Within MACE-MPA-0 (machine-learned potential), BaSr2CaSb2O (space group I4mm) is found to have a unit-cell volume of 439.3 Å³ and a number of atoms in the cell of 14.
CdK₃P₂Rb (space group R3m, No. 160) was studied in r2SCAN, where its volume of the unit cell (hexagonal axes, 21 atoms) equals 783.8 Å³.
Ir₃W (space group Pm-3m, No. 221) was studied in HSE06, where its unit cell volume equals 57.22 Å³ and its number of atoms in the cell equals 4.
HI₂K (space group R-3m, No. 166) was studied in HISS, where its conventional cell volume (hexagonal axes) equals 558.6 Å³ and its number of formula units Z equals 3.